Calculated properties

Task: estimate the DFT-r2SCAN result for orthorhombic ThOsIn (space group Pnma, no. 62).
Answer: volume of the conventional unit cell (Z = 4) 270.0 Å³

Q: What does DFT-r2SCAN give for monoclinic Ga2Al4O9 (space group C2/m, no. 12)?
A: The volume of the conventional unit cell is 580.2 Å³, the number of formula units Z is 4 and the volume per atom is 9.670 Å³.

Q: What does SCAN give for hexagonal Nb4InC2P (space group P-6m2, no. 187)?
A: The volume of the conventional unit cell is 118.7 Å³ and the number of formula units Z is 1.

Task: estimate the DFT-r2SCAN result for orthorhombic La2Ir2Zn (space group Immm, no. 71).
Answer: volume of the conventional unit cell 220.3 Å³ and number of formula units Z 2

Q: What does DFT-PBEsol give for tetragonal ZnPb4S2Se3 (space group I-4m2, no. 119)?
A: The volume of the conventional unit cell (Z = 2) is 654.0 Å³ and the volume per atom is 32.70 Å³.

Task: estimate the Stillinger-Weber (force field) result for triclinic Cd2Zn4Se3S3 (space group P1, no. 1).
Answer: volume of the conventional unit cell 274.8 Å³ and number of atoms in the cell 12

Task: estimate the DFT-r2SCAN result for Zr2AsSe (space group R-3m).
Answer: volume of the conventional unit cell (hexagonal axes) 251.3 Å³ and number of formula units Z 3

Q: What does SevenNet-0 (machine-learned potential) give for tetragonal Sr6CSCl6 (space group P4/mmm, no. 123)?
A: The volume of the conventional unit cell (14 atoms) is 414.4 Å³.

Q: What does SevenNet-0 (machine-learned potential) give for rhombohedral TaNbC2 (space group R3m, no. 160)?
A: The volume of the conventional unit cell (hexagonal axes) is 139.5 Å³, the number of formula units Z is 3 and the volume per atom is 11.63 Å³.

Q: What does DFT-r2SCAN give for Zr2TiIr9 (space group P4/mmm)?
A: The volume of the conventional unit cell (Z = 1) is 180.8 Å³.

Task: estimate the DFT (LDA) result for SrPbTi2O6 (space group P4/mmm).
Answer: volume of the conventional unit cell (10 atoms) 116.3 Å³

Task: estimate the PET-OMat-S (machine-learned potential) result for trigonal Ta3Mo2WN6 (space group P3, no. 143).
Answer: volume of the conventional unit cell 134.4 Å³ and number of atoms in the cell 12

Q: What does DFT-PBEsol give for tetragonal LaOCl?
A: The volume of the conventional unit cell is 113.7 Å³, the number of formula units Z is 2 and the volume per atom is 18.94 Å³.

Task: estimate the DFT-r2SCAN result for orthorhombic Ca5MgGe2O2 (space group Imm2, no. 44).
Answer: volume of the conventional unit cell 396.6 Å³ and number of formula units Z 2

Task: estimate the r²SCAN+rVV10 result for rhombohedral RbIn2AcBr6 (space group R3, no. 146).
Answer: volume of the conventional unit cell (hexagonal axes) 1159 Å³ and number of formula units Z 3

Q: What does DFT-r2SCAN give for orthorhombic Fe2CoPt3 (space group Cmmm, no. 65)?
A: The volume of the conventional unit cell is 329.8 Å³ and the number of atoms in the cell is 24.

Task: estimate the DFT-r2SCAN result for PtAgB2F8 (space group P-3m1).
Answer: volume of the conventional unit cell (12 atoms) 170.5 Å³

Task: estimate the DFT-PBEsol result for CaBiF6 (space group R-3).
Answer: volume of the conventional unit cell (hexagonal axes) 461.8 Å³, number of atoms in the cell 24 and volume per atom 19.24 Å³

Task: estimate the MACE-MPA-0 (machine-learned potential) result for Ta3Pt (space group Pm-3n).
Answer: volume of the conventional unit cell (Z = 2) 136.7 Å³

Task: estimate the MACE-MPA-0 (machine-learned potential) result for monoclinic Nb3WNi4Si4 (space group Pm, no. 6).
Answer: volume of the conventional unit cell (Z = 1) 160.1 Å³

Q: What does r²SCAN+rVV10 give for Y3Au4Zn2 (space group Amm2)?
A: The volume of the conventional unit cell is 369.0 Å³, the number of atoms in the cell is 18 and the volume per atom is 20.50 Å³.

Task: estimate the DFT-HSE06 result for Mg3Cd (space group P63/mmc).
Answer: volume of the conventional unit cell 175.1 Å³ and number of formula units Z 2

Task: estimate the DFT-PBE result for TiVO4 (space group Pmn21).
Answer: volume of the conventional unit cell (Z = 2) 137.8 Å³

Task: estimate the DFT-r2SCAN result for monoclinic Sr3Ir2O7 (space group P2/c, no. 13).
Answer: volume of the conventional unit cell 317.8 Å³ and number of formula units Z 2